DFT results

ordered Hf$_{0.75}$Zr$_{0.25}$Fe [P4/mmm, tetragonal]
functional: r2SCAN
d ln M/d ln V: 4.88
bulk modulus: 145 GPa

La$_{4}$CN [P2/m, monoclinic]
functional: r2SCAN+rVV10
d ln M/d ln V: 0.88
bulk modulus: 39.2 GPa

Ti$_{3}$WGa$_{2}$ [P4/mmm, tetragonal]
functional: r2SCAN
d ln M/d ln V: 2.63
bulk modulus: 146 GPa

BaCa$_{2}$LaCo [P4/mmm, tetragonal]
functional: r2SCAN
d ln M/d ln V: 1.60
bulk modulus: 21.9 GPa

MnPt$_{5}$ [P4/mmm, tetragonal]
functional: r2SCAN
d ln M/d ln V: 0.64
bulk modulus: 235 GPa

η-Mo$_{3}$Fe$_{3}$N
functional: r2SCAN
d ln M/d ln V: 1.52
bulk modulus: 226 GPa

SrMnNiGe2 [I-4m2]
functional: r2SCAN
d ln M/d ln V: 0.44
bulk modulus: 72.6 GPa

BaSrCuS$_{3}$ [Cmcm, orthorhombic]
functional: r2SCAN+rVV10
d ln M/d ln V: 10.7
bulk modulus: 34.2 GPa

Fe$_{2}$ZrGa [Pmma, orthorhombic]
functional: r2SCAN
d ln M/d ln V: 1.08
bulk modulus: 125 GPa

Ni$_{3}$Cu [P-6m2, hexagonal]
functional: r2SCAN
d ln M/d ln V: 1.16
bulk modulus: 193 GPa

LuCr$_{4}$Al$_{8}$ [I4/mmm, tetragonal]
functional: r2SCAN
d ln M/d ln V: 1.06
bulk modulus: 97.5 GPa

Sc$_{3}$ZrZn$_{8}$ [P3m1, trigonal]
functional: r2SCAN
d ln M/d ln V: 0.82
bulk modulus: 95.1 GPa

Y$_{4}$SiSb$_{2}$ [I-42d, tetragonal]
functional: r2SCAN+rVV10
d ln M/d ln V: 1.62
bulk modulus: 70.1 GPa

scheelite-type EuMoO$_{4}$
functional: r2SCAN
d ln M/d ln V: -0.01
bulk modulus: 79.9 GPa

FeRhAs$_{4}$ [P2/m, monoclinic]
functional: r2SCAN
d ln M/d ln V: 3.13
bulk modulus: 128 GPa

Fe$_{3}$Ir$_{5}$ [Cmmm, orthorhombic]
functional: r2SCAN
d ln M/d ln V: 0.74
bulk modulus: 275 GPa

Sc$_{9}$Ga$_{3}$O$_{2}$ [P-3m1, trigonal]
functional: r2SCAN
d ln M/d ln V: 0.97
bulk modulus: 93.8 GPa

Nb$_{2}$Co$_{3}$Ge [P6$_{3}$/mmc, hexagonal]
functional: r2SCAN
d ln M/d ln V: 0.71
bulk modulus: 197 GPa

Ag$_{2}$Ni$_{2}$F$_{7}$ [Fd-3m, cubic]
functional: r2SCAN+U
d ln M/d ln V: 0.01
bulk modulus: 104 GPa

Zr8Fe2Pd [C2/m]
functional: r2SCAN
d ln M/d ln V: 5.60
bulk modulus: 104 GPa

TaNbMoFe [F-43m, cubic]
functional: r2SCAN
d ln M/d ln V: 3.83
bulk modulus: 204 GPa

B2 EuSe
functional: r2SCAN+rVV10
d ln M/d ln V: 0.00
bulk modulus: 53.4 GPa
experiment: EuSe (cubic, Fm-3m): bulk modulus = 48 GPa

Sr8Rh2Pd [P-1]
functional: r2SCAN
d ln M/d ln V: 2.77
bulk modulus: 17.6 GPa

Ti4C [R-3m]
functional: r2SCAN
d ln M/d ln V: 4.61

ZrNiAuAl [P6$_{3}$mc, hexagonal]
functional: r2SCAN
d ln M/d ln V: 1.50
bulk modulus: 156 GPa

Mn6Ga2N [P4/mmm]
functional: r2SCAN
d ln M/d ln V: 0.72
bulk modulus: 85.1 GPa

Nb$_{3}$WSe$_{8}$ [Cm, monoclinic]
functional: r2SCAN+rVV10
d ln M/d ln V: 1.83
bulk modulus: 36.8 GPa

CeNiSb$_{2}$ [P2$_{1}$/m, monoclinic]
functional: r2SCAN
d ln M/d ln V: 1.15
bulk modulus: 65.5 GPa

HfTa$_{2}$Fe$_{9}$ [R-3m, rhombohedral]
functional: r2SCAN
d ln M/d ln V: 1.11
bulk modulus: 181 GPa

Tb$_{2}$Fe$_{3}$Si$_{5}$ [P4/mnc, tetragonal]
functional: r2SCAN
remark: 4f moments left out
d ln M/d ln V: 6.21
bulk modulus: 139 GPa

La$_{3}$Ni$_{13}$B$_{2}$ [P6/mmm, hexagonal]
functional: r2SCAN
d ln M/d ln V: 2.42
bulk modulus: 150 GPa

Mn$_{2}$HfTaO$_{8}$ [Cmmm, orthorhombic]
functional: r2SCAN+U
d ln M/d ln V: 0.60
bulk modulus: 200 GPa